| crystal | functional | remark | n at 633 nm |
|---|---|---|---|
| amorphous Al₂O₃–In₂O₃–ZnO (29.1 mol% Al₂O₃, 28.3 mol% In₂O₃, 42.5 mol% ZnO) | r²SCAN with HSE06's shift | a learned potential made the glass | 1.909 |